## AgTa0.25Nb0.75O3/SrSnO3 on AgTa0.25Nb0.75O3(001)
a dielectric-dependent hybrid+SOC results
valence band lineup (AgTa0.25Nb0.75O3 measured from SrSnO3): 1.413 eV
computed energy gap of AgTa0.25Nb0.75O3: 2.465 eV
computed energy gap of SrSnO3: 4.663 eV

## AlxGa1−xN (x = 0.625)/aluminum nitride heterojunction (substrate: Al0.625Ga0.375N(0001))
HSE06+SOC results
remark: this method failed a lab check: barrier for holes
valence band lineup (Al0.625Ga0.375N measured from AlN): 0.194 eV

## BaxPb1−xHfO3 (x = 0.5)/Ba0.5Pb0.5Hf0.5Ti0.5O3 heterojunction (substrate: BaHf0.25Ti0.75O3(001))
a dielectric-dependent hybrid+SOC results
valence band lineup (Ba0.5Pb0.5HfO3 measured from Ba0.5Pb0.5Hf0.5Ti0.5O3): -0.0184 eV
computed energy gap of Ba0.5Pb0.5HfO3: 3.97 eV
computed energy gap of Ba0.5Pb0.5Hf0.5Ti0.5O3: 3.58 eV

## β-Al0.5In0.25Ga1.25O3/β-Al1.25In0.25Ga0.5O3 on β-Ga2O3(010)
a dielectric-dependent hybrid+SOC results
remark: this method failed a lab check: barrier for holes
valence band lineup (β-Al0.5In0.25Ga1.25O3 measured from β-Al1.25In0.25Ga0.5O3): 0.223 eV